Calculations on HfSn2GeO8 [#44] with DFT (PBEsol) yield a lowest zone-center optical phonon frequency (negative if imaginary) of 58.39 cm^-1, an average electronic part of the relative permittivity of 4.691, a mean κ_lat (T = 300 K) of 15.80 W/mK, a Tr(κL)/3 at 300 K with zero isotopic mass variance of 16.11 W/mK and a static refractive index n(0) averaged over directions of 2.166.
Calculations on Sc2TiMnAu8 [#139] with DFT (PBEsol) yield a lowest zone-center optical phonon frequency (negative if imaginary) of 44.98 cm^-1.
Calculations on NiSn [#198] with BEEF-vdW yield a lowest zone-center optical phonon frequency (negative if imaginary) of 61.97 cm^-1.
Calculations on Cu2CdGeS3Se [#8] with HSE06 hybrid DFT yield a lowest zone-center optical phonon frequency (negative if imaginary) of 59.05 cm^-1.
Calculations on Ga4AlBN6 [#146] (at 4 GPa) with HSE06 hybrid DFT yield a lowest zone-center optical phonon frequency (negative if imaginary) of 167.4 cm^-1.
With r2SCAN meta-GGA, we obtain for TaPd2Ni [P4/mmm] (-1.2% biaxial strain in the (001) plane) a lowest zone-center optical phonon frequency (negative if imaginary) of 109.7 cm^-1.
Calculations on B19 TiAu (-3% biaxial strain in the (100) plane, other dimensions held) with r2SCAN meta-GGA yield a lowest zone-center optical phonon frequency (negative if imaginary) of 78.85 cm^-1.
With MACE-MPA-0 (machine-learned potential), we obtain for TiPd4 [#87] a lowest zone-center optical phonon frequency (negative if imaginary) of 106.5 cm^-1.
Calculations on Hf2AlN MAX phase [P63/mmc] with PET-OMat-S (machine-learned potential) yield a lowest zone-center optical phonon frequency (negative if imaginary) of 52.92 cm^-1.
Calculations on HfTi2InC [#123] with DFT (PBEsol) yield a lowest zone-center optical phonon frequency (negative if imaginary) of 119.8 cm^-1.
With DFT (PBEsol), we obtain for Mg2RhAl3 [#194] a lowest zone-center optical phonon frequency (negative if imaginary) of 106.1 cm^-1, a 300 K lattice-scattering resistivity in the basal plane of 21.11 micro-ohm cm, a c-axis resistivity due to electron-phonon scattering at 300 K of 17.53 micro-ohm cm, an electron-phonon coupling strength λ of 0.398 and a mean free path of electrons at 300 K of 7.623 nm.
Calculations on PbCdSn2Se4 [#10] (+1.5% uniaxial strain along [100]) with DFT (PBEsol) yield a lowest zone-center optical phonon frequency (negative if imaginary) of 35.45 cm^-1.
With r2SCAN meta-GGA, we obtain for Ta3Rh5 [#65] (+0.8% biaxial strain in the (001) plane) a lowest zone-center optical phonon frequency (negative if imaginary) of 103.2 cm^-1.
With r2SCAN+D3(BJ), we obtain for LiZn2InO4 [#121] a lowest zone-center optical phonon frequency (negative if imaginary) of 122.3 cm^-1, an average electronic part of the relative permittivity of 4.093 and a static refractive index n(0) averaged over directions of 2.023.
With r2SCAN+D3(BJ), we obtain for Na2TlNbO4 [#121] (-3% biaxial strain in the (001) plane, other dimensions held) a lowest zone-center optical phonon frequency (negative if imaginary) of 35.52 cm^-1, an average electronic part of the relative permittivity of 3.827, a static refractive index n(0) averaged over directions of 1.956 and a Δn (ne − no) of -0.036.
Calculations on YGaAlN3 [P63mc] with DFT (PBEsol) yield a lowest zone-center optical phonon frequency (negative if imaginary) of 22.64 cm^-1, an average electronic part of the relative permittivity of 6.421, a mean κ_lat (T = 300 K) of 30.79 W/mK, a κph(300 K) perpendicular to the c axis of 40.37 W/mK, a lattice thermal conductivity parallel to c (300 K) of 11.64 W/mK and a Tr(κL)/3 at 300 K with zero isotopic mass variance of 31.37 W/mK.
Calculations on CsKBr2 [R-3m] (at 1 GPa) with HSE12 yield a lowest zone-center optical phonon frequency (negative if imaginary) of 65.71 cm^-1.
With DFT (PBEsol), we obtain for YScO2 [R-3m] (at 12 GPa) a lowest zone-center optical phonon frequency (negative if imaginary) of 134.2 cm^-1.
Calculations on TiNi2Pb [#225] (on the lattice of TiNi2Sn) with r2SCAN meta-GGA yield a lowest zone-center optical phonon frequency (negative if imaginary) of 133.4 cm^-1.
With MACE-MPA-0 (machine-learned potential), we obtain for Ta4MoPd [#123] a lowest zone-center optical phonon frequency (negative if imaginary) of 64.14 cm^-1.
Calculations on Sn5Ge10C [#156] with MACE-MPA-0 (machine-learned potential) yield a lowest zone-center optical phonon frequency (negative if imaginary) of 20.31 cm^-1.
Calculations on ZnPt2In [#25] (+0.5% biaxial strain in the (010) plane) with DFT (PBEsol) yield a lowest zone-center optical phonon frequency (negative if imaginary) of 51.78 cm^-1.
Measurements on unstrained BeO (P63mc) find an electronic permittivity of 2.9 (square of refractive index). Measurements on unstrained BeO (hexagonal, P63mc) find a refractive index of 1.72 (at 589 nm). With r2SCAN meta-GGA, we obtain for β-BeO (+4.5% uniaxial strain along [100], other dimensions held) a lowest zone-center optical phonon frequency (negative if imaginary) of 204.3 cm^-1, an average electronic part of the relative permittivity of 2.886 and a static refractive index n(0) averaged over directions of 1.699.
With DFT (PBEsol), we obtain for Ru2FePd5 [#139] (remark: not the ground state) a lowest zone-center optical phonon frequency (negative if imaginary) of 118.7 cm^-1.